Task: estimate the DFT-PBEsol result for rutile SnO2 in P42/mnm (temperature: 300, grain: 20).
Answer: phonon thermal conductivity κph in the best heat-conducting direction at 300 K (Boltzmann transport, PBEsol functional) 49.80 W/(m·K), directionally averaged isotopically pure lattice thermal conductivity κ_lat at 300 K from the Boltzmann transport equation with the PBEsol functional 40.24 W/(m·K), relative contribution of four-phonon processes to the scattering of heat-carrying modes at 300 K, from the Boltzmann transport equation with the PBEsol functional 5.8 %, MFP above which phonons contribute half of κL at 300 K from the Boltzmann transport equation with PBEsol 70.4 nm, PBEsol lattice thermal conductivity κa at T = 300 K from the Peierls–Boltzmann equation 32.47 W/(m·K) and lattice thermal conductivity along the b axis at 300 K from the Boltzmann transport equation with PBEsol 32.47 W/(m·K)
Experiment gives it a thermal conductivity of 55 W/(m K) (rutile, in the basal plane).

Task: estimate the DFT-PBEsol result for TiSn7O16 in Immm (temperature: 300).
Answer: phonon thermal conductivity κph in the best heat-conducting direction at 300 K (Boltzmann transport, PBEsol functional) 20.62 W/(m·K), directionally averaged isotopically pure lattice thermal conductivity κ_lat at 300 K from the Boltzmann transport equation with the PBEsol functional 19.92 W/(m·K), relative contribution of four-phonon processes to the scattering of heat-carrying modes at 300 K, from the Boltzmann transport equation with the PBEsol functional 5.4 %, MFP above which phonons contribute half of κL at 300 K from the Boltzmann transport equation with PBEsol 63.2 nm, PBEsol lattice thermal conductivity κa at T = 300 K from the Peierls–Boltzmann equation 20.01 W/(m·K) and lattice thermal conductivity along the b axis at 300 K from the Boltzmann transport equation with PBEsol 17.52 W/(m·K)

Task: estimate the DFT-PBEsol result for BaO9Ti4 in Pmmn, orthorhombic (temperature: 300).
Answer: phonon thermal conductivity κph in the best heat-conducting direction at 300 K (Boltzmann transport, PBEsol functional) 2.85 W/(m·K), directionally averaged isotopically pure lattice thermal conductivity κ_lat at 300 K from the Boltzmann transport equation with the PBEsol functional 1.91 W/(m·K), relative contribution of four-phonon processes to the scattering of heat-carrying modes at 300 K, from the Boltzmann transport equation with the PBEsol functional 12.4 %, MFP above which phonons contribute half of κL at 300 K from the Boltzmann transport equation with PBEsol 1.3 nm, PBEsol lattice thermal conductivity κa at T = 300 K from the Peierls–Boltzmann equation 2.85 W/(m·K) and lattice thermal conductivity along the b axis at 300 K from the Boltzmann transport equation with PBEsol 1.27 W/(m·K)
In the lab, it shows a thermal conductivity of 0.02 W/(cm K) (ceramic, 298 K).